Computed values

## Hf2Co3Si4 (space group Pbcn)
r2SCAN meta-GGA results
E<sub>form</sub>: -0.7 eV atom⁻¹

## GeInSbTe<sub>4</sub> (space group R3m)
DFT-LDA results
remark: doubtful: it includes the strain energy of another functional's geometry
E<sub>form</sub>: -0.1 eV atom⁻¹

## PrRhBr (space group P-3m1)
r2SCAN meta-GGA results
E<sub>form</sub>: -1.4 eV atom⁻¹

## Ge<sub>4</sub>NbRu<sub>5</sub> (space group P4/mmm)
PET-OMat-S (machine-learned potential) results
E<sub>form</sub>: -0.2 eV atom⁻¹

## K<sub>6</sub>Mo<sub>3</sub>O<sub>13</sub>Rb (space group P-1)
r2SCAN+U results
E<sub>form</sub>: -2.1 eV atom⁻¹

## NbZn (space group P4/mmm)
r2SCAN meta-GGA results
E<sub>form</sub>: -0.1 eV atom⁻¹

## NaRbS<sub>4</sub>Sb<sub>2</sub> (space group C2)
MS2 results
remark: doubtful: it includes the strain energy of another functional's geometry
E<sub>form</sub>: -0.7 eV atom⁻¹

## CdTe<sub>2</sub>Zn (space group P3m1)
PET-OMat-S (machine-learned potential) results
E<sub>form</sub>: -0.4 eV atom⁻¹

## Cu<sub>3</sub>Pd<sub>4</sub>Sb (space group Pmma)
r2SCAN meta-GGA results
E<sub>form</sub>: -0.2 eV atom⁻¹

## CoMoRu<sub>6</sub> (space group Cmm2)
MS-B86bl results
remark: doubtful: it includes the strain energy of another functional's geometry
E<sub>form</sub>: 0.0 eV atom⁻¹

## Co<sub>3</sub>RuTiW (space group R3m)
DFT (PBEsol) results
E<sub>form</sub>: -0.1 eV atom⁻¹

## C15 Laves phase CeIr<sub>2</sub>
HSEsol results
E<sub>form</sub>: -0.8 eV atom⁻¹

## Al<sub>4</sub>Fe<sub>3</sub> (space group C2/m)
HSE06 hybrid DFT results
remark: doubtful: it includes the strain energy of another functional's geometry
E<sub>form</sub>: -0.2 eV atom⁻¹

## Ge<sub>2</sub>O<sub>6</sub>Ta (space group P2<sub>1</sub>/c)
r2SCAN meta-GGA results
E<sub>form</sub>: -2.2 eV atom⁻¹

## SrGaAlS4 (space group P4/nbm)
HSE06 hybrid DFT results
E<sub>form</sub>: -1.5 eV atom⁻¹

## YCuPb (space group P63/mmc)
HSE06 hybrid DFT results
E<sub>form</sub>: -0.5 eV atom⁻¹

## F<sub>4</sub>Tl<sub>2</sub>Zn (space group I4/mmm)
r2SCAN meta-GGA results
E<sub>form</sub>: -2.2 eV atom⁻¹

## Ag<sub>2</sub>GeHgSSe<sub>3</sub> (space group Cm)
AM05 results
E<sub>form</sub>: -0.2 eV atom⁻¹

## ScZnNiIn (space group F-43m)
MACE-MPA-0 (machine-learned potential) results
E<sub>form</sub>: -0.4 eV atom⁻¹

## Ti4SnSiC2 (space group P-6m2)
r2SCAN meta-GGA results
E<sub>form</sub>: -0.8 eV atom⁻¹

## Fe4Ti2O9 (space group Cc)
r2SCAN+U results
E<sub>form</sub>: -2.3 eV atom⁻¹

## Ca<sub>11</sub>O<sub>24</sub>Re<sub>4</sub> (space group I4<sub>1</sub>)
r2SCAN meta-GGA results
E<sub>form</sub>: -2.7 eV atom⁻¹

## AgHf (space group P4/nmm)
B3LYP results
E<sub>form</sub>: -0.1 eV atom⁻¹

## CrGa<sub>3</sub>Mg<sub>2</sub> (space group Cmcm)
r2SCAN meta-GGA results
E<sub>form</sub>: -0.2 eV atom⁻¹

## Cl<sub>5</sub>Hf<sub>2</sub>O (space group I4/mmm)
WC results
E<sub>form</sub>: -2.2 eV atom⁻¹

## YBi2SbTe6 (space group C2/m)
r2SCAN+rVV10 results
E<sub>form</sub>: -0.6 eV atom⁻¹

## HfInTe<sub>5</sub>Y (space group P3)
r2SCAN+rVV10 results
E<sub>form</sub>: -1.0 eV atom⁻¹

## Ca<sub>2</sub>GaN<sub>3</sub>Sn (space group P4/nmm)
r2SCAN meta-GGA results
E<sub>form</sub>: -0.5 eV atom⁻¹

## SnTiZr (space group Pnma)
r2SCAN meta-GGA results
E<sub>form</sub>: -0.5 eV atom⁻¹

## CuZn<sub>3</sub>Zr<sub>3</sub> (space group Imm2)
r2SCAN meta-GGA results
E<sub>form</sub>: -0.2 eV atom⁻¹

## CsF<sub>6</sub>KRu (space group Cm)
r2SCAN meta-GGA results
E<sub>form</sub>: -2.6 eV atom⁻¹

## LaMgZn<sub>11</sub> (space group C2/m)
r2SCAN meta-GGA results
E<sub>form</sub>: -0.2 eV atom⁻¹